Computed values

IrTi₅ [Cmmm, No. 65]
functional: HSE
DOS within ~0.2 eV of EF: 0.976 states/eV per atom

Ca₃VN₃ (010) on top of Sm₂O₂S (0001)
functional: r2SCAN+rVV10 with HSE06 band edges
remark: 4f levels left out
band offset VBM(film) − VBM(substrate): 1.58 eV
band offset CBM(film) − CBM(substrate): -0.450 eV

Y₃Se₄ [C2/m, No. 12]
functional: r2SCAN+rVV10
formation energy from the elements: -2.18 eV per atom

Ca₅Si₂N₆ [C2/c, No. 15]
functional: GW (G0W0@r2SCAN)
calculated minimum direct energy gap: 3.97 eV
Z factor at the valence band edge: 0.77
quasiparticle residue at the bottom of the conduction band: 0.81

LiBaSrMg2AlN4 [P21/m], (12-1) surface
functional: r²SCAN
surface ionization energy: 2.76 eV

Ni₄MgSi₆ [I4̄2m, No. 121]
functional: r²SCAN
real permittivity ε′ at 633 nm: 2.1
Im(ε) at 633 nm: 12

Pt₂Ni₂Co₃ [C2/m, No. 12]
functional: r²SCAN
magnetic moment: 1.15 μ_B/atom

Sr2Pt2Al3 [C2/m], (100) surface, 9.7 Å film
functional: HSE
remark: doubtful: it includes the strain energy of another functional's geometry
surface energy: 1.03 J/m²

Mo₂AlCsO₈ [P3̄m1, No. 164]
functional: HSE
calculated bandgap energy: 5.42 eV

CsKSnSe2S [C2/m]
functional: r2SCAN+rVV10
size of the S NMR quadrupolar coupling CQ: 21.1 MHz
highest zero-field quadrupole resonance frequency of the S nuclei: 10.9 MHz

PtAg3Au12 [P4/mmm]
functional: r²SCAN
average Bader charge of Pt: -0.11 e
average Bader charge of Ag: 0.30 e
average Bader charge of Au: -0.07 e

InFeAc₂O₆ [C2/m, No. 12]
functional: r2SCAN+SOC
magneto-crystalline anisotropy energy E_MCA: 0.13 meV per magnetic atom

Zn₂Ir₂CaB [P4/mmm, No. 123]
functional: r²SCAN
unscreened intraband plasma energy: 4.17 eV
lowest unscreened intraband plasma energy over electric-field directions: 3.99 eV
energy of the lowest-lying plasmon: 14.55 eV
solar absorptance of an opaque sample: 54 %
light transmittance τv of a 10 nm layer: 38 %
hyperbolic bandwidth: 0.00 eV

Co₃FeGe [Cmcm, No. 63]
functional: r²SCAN
formation energy from the elements: -0.13 eV per atom

Ta2VW3 [P4/mmm]
functional: r²SCAN
average Bader charge of Ta: 0.67 e
average Bader charge of V: 0.77 e
average Bader charge of W: -0.70 e

LuBO₃ [Pmmn, No. 59]
functional: r²SCAN
Hill-averaged shear modulus GH: 44.98 GPa
modulus of elasticity (Hill average): 122.9 GPa
Poisson's ratio (Hill): 0.366
longitudinal sound speed in the polycrystalline material: 5.666 km s⁻¹
vt (polycrystal): 2.606 km s⁻¹

Zr₂UNa₂Se₆ [C2/m, No. 12]
functional: r2SCAN+rVV10
EFG tensor eigenvalue Vzz for Na: -0.18 ×10²¹ V/m²
electric field gradient asymmetry η at the sodium nucleus: 0.40
size of the Na NMR quadrupolar coupling CQ: 0.447 MHz
highest zero-field quadrupole resonance frequency of the Na nuclei: 0.229 MHz
EFG tensor eigenvalue Vzz for Zr: -1.82 ×10²¹ V/m²
electric field gradient asymmetry η at the zirconium nucleus: 0.12

PtEuAs [I4₁md, No. 109]
functional: r²SCAN
density of states at the Fermi energy including spin-orbit interaction: 1.20 per eV per atom

Rh3CuAl4 [Pmmm]
functional: r²SCAN
second-order elastic constant C44: 15.2 GPa
second-order elastic constant C55: 117 GPa
second-order elastic constant C66: 121 GPa

AcNiTcO6 [P312]
functional: r2SCAN+U
magnetic moment: 0.22 μ_B/atom

Rh₄MnY₂As₃ [P4̄m2, No. 115]
functional: r²SCAN
maximum sphere-projected spin moment: 3.63 Bohr magnetons

Ti₄BiCa₂NaO₁₂ [Pm, No. 6]
functional: r2SCANh
formation energy from the elements: -3.06 eV per atom

LiAsF₆ [R3̄, No. 148]
functional: r²SCAN
formation energy from the elements: -2.59 eV per atom

FeHfH₃ [Cmcm, No. 63]
functional: r²SCAN
E_above_hull: 34 meV atom⁻¹
atomisation energy per atom: 3.93 eV per atom
calculated density: 10.16 g/cm³
formation enthalpy with spin-orbit coupling: -0.323 eV per atom

HfCaNa₂Te₄ [P2/m, No. 10], (010) biaxial strain, ε∥ = +2%, ε⊥ = 0
functional: HSE
average distance from each atom to its closest neighbor: 3.049 Å
shortest Hf nearest-neighbour distance: 2.906 Å
distance from hafnium to the furthest atom in its first coordination sphere: 2.960 Å

β-Al0.75In0.5Ga0.75O3/β-Al1.25In0.25Ga0.5O3 on β-Al1.25In0.25Ga0.5O3(010)
functional: a dielectric-dependent hybrid+SOC
band offset CBM(second layer) − CBM(first layer): 0.862 eV
calculated band gap of the first layer: 4.94 eV
calculated band gap of the second layer: 6.03 eV

BiAgRbBr₆ [C2, No. 5]
functional: r2SCAN+rVV10
effective mass of holes in the b direction: 4.1 m_e
hole eff. mass (4° from [101]): 6.9 m_e
m*h (∥ [101̄]): 16 m_e

La2ReO5 [I4/m]
functional: r²SCAN
second-order elastic constant C11: 245 GPa
second-order elastic constant C12: 89.1 GPa
second-order elastic constant C13: 101 GPa
second-order elastic constant C33: 228 GPa
second-order elastic constant C44: 55.1 GPa
second-order elastic constant C66: 60.4 GPa

Au (111) deposited on Pd₃S (111)
functional: r2SCAN+rVV10
work per unit area to separate the interface into two free surfaces: 2.60 J/m²
shortest interatomic distance across the interface: 2.60 Å
contact potential difference V_CPD: 0.392 eV

RuFe₃Sc₂ [R3̄m, No. 166]
functional: r²SCAN
log-log slope of magnetic moment versus volume: 1.06
bulk modulus (K): 131 GPa

Ga₄Au₃NiY₂ [P4̄m2, No. 115]
functional: r²SCAN
shear elastic modulus: 31.2 GPa
tensile modulus: 85.7 GPa
Poisson ratio: 0.37
calculated density: 9.81 g/cm³
bulk modulus (K): 112 GPa
universal elastic anisotropy (AU): 0.33

SnNpK₂Br₈ [P2/m, No. 10], 237Np Mössbauer spectrum
functional: r²SCAN
δIS (Np, rel. to NpAl₂): -1 mm/s